Calculated properties

tetragonal RuFeCaB$_{2}$ (space group I-4m2) / DFT (r2SCAN) / unscreened free-electron (Drude) plasma energy: 2.51 eV / smallest principal Drude plasma energy ħω_p: 0.55 eV / first (lowest) plasmon energy: 14.72 eV / solar absorptivity of the opaque material: 55 % / visible light transmittance of a 10 nm film: 42 % / width of the hyperbolic region: 0.05 eV